r²SCAN run on SrBiTeO6 (P-31c) finished: quadrupole coupling size (O) = 6.40 MHz, highest NQR line (O) = 1.75 MHz
r²SCAN run on Ga2Ag5Mg2 (C2/c, No. 15) finished: quadrupole coupling size (Ga) = 23.2 MHz, highest NQR line (Ga) = 12.1 MHz